First-principles data

aluminum antimonide by PBE+D3 -> conventional cell volume 236.9 Å³, number of formula units Z 4, volume per atom 29.62 Å³
CdMgO4Pb2 [No. 99] by DFT (PBEsol) -> volume of the conventional unit cell 128.7 Å³, number of atoms in the cell 8, volume per atom 16.08 Å³